ZnIrF₆ in R3̄ / PBEsol (remark: without LO-TO splitting) / highest Γ-point phonon frequency 624 cm-1
Ga₃PTe₃ in Cm / r2SCAN+rVV10 / Te 5s-band center vs. VBM (occupied states) -11.67 eV / Te 5p electron count per atom (filled states) 4.2 / Te 5p-band center vs. VBM (occupied states) -3.30 eV